Calculated properties

[PBEsol] SrCdSi [P-6m2]: volume = 26.1 A^3/atom